First-principles data

Formula, Symmetry, Functional, Result
monoclinic C6H8AgN3O2, P2_1, r2SCAN+rVV10, field gradient Vzz (Ag) -27.1 ×10²¹ V/m²; field gradient's asymmetry (Ag) 0.11
monoclinic Tl2HfCl2F4, C2/m, r2SCAN+rVV10, field gradient Vzz (Cl) 6.15 ×10²¹ V/m²; field gradient's asymmetry (Cl) 0.23; quadrupole coupling size (Cl) 12.1 MHz; highest NQR line (Cl) 6.13 MHz; field gradient Vzz (F) 2.84 ×10²¹ V/m²; field gradient's asymmetry (F) 0.82
triclinic MnPO3F·2H2O, P-1, r2SCAN+U+rVV10, field gradient Vzz (F) 16.5 ×10²¹ V/m²; field gradient's asymmetry (F) 0.01
rhombohedral Ag3NiCl6, R-3, r2SCAN+U, field gradient Vzz (Ag) -0.84 ×10²¹ V/m²; field gradient's asymmetry (Ag) 0.99
tetragonal Zr2V2SnSi, P4mm, DFT-r2SCAN, field gradient Vzz (V) 0.32 ×10²¹ V/m²; field gradient's asymmetry (V) 0.27; quadrupole coupling size (V) 0.403 MHz; highest NQR line (V) 0.086 MHz; field gradient Vzz (Sn) -0.42 ×10²¹ V/m²; field gradient's asymmetry (Sn) 0.00
rhombohedral Li2AgLaI6, R3, r2SCAN+rVV10, field gradient Vzz (Ag) 0.60 ×10²¹ V/m²; field gradient's asymmetry (Ag) 0.00; field gradient Vzz (La) 0.68 ×10²¹ V/m²; field gradient's asymmetry (La) 0.00; quadrupole coupling size (La) 3.37 MHz; highest NQR line (La) 0.722 MHz
La2Au7Al3, P2/m, DFT-r2SCAN, field gradient Vzz (La) 9.85 ×10²¹ V/m²; field gradient's asymmetry (La) 0.19; quadrupole coupling size (La) 49.1 MHz; highest NQR line (La) 10.5 MHz
CaPd2Ge, Pnma, DFT-r2SCAN, field gradient Vzz (Ca) 1.73 ×10²¹ V/m²; field gradient's asymmetry (Ca) 0.62; quadrupole coupling size (Ca) 1.70 MHz; highest NQR line (Ca) 0.350 MHz; field gradient Vzz (Pd) 5.83 ×10²¹ V/m²; field gradient's asymmetry (Pd) 0.71